Formula	Space group	System	Method	Result
Sn2OFBr	Cmme, No. 67	+3.6% shear, axes [010] and [001]	r2SCAN+D3(BJ)-ATM	computed direct band gap 2.172 eV
double perovskite Cs2AgInBr6	Fm-3m	-	r2SCAN+rVV10	energy spacing of the two uppermost valence bands 0.00 eV
CdZnSn2Sb4	I-4, No. 82	-	r2SCAN+rVV10	mean on-site force constant Φii of Cd 86 N/m; mean on-site force constant Φii of Zn 86 N/m; mean on-site force constant Φii of Sn 136 N/m; mean on-site force constant Φii of Sb 128 N/m
MoSe2 on WSe2	-	-	r2SCAN+rVV10 with HSE06 band edges	conduction band step from the bottom layer to the top layer -0.294 eV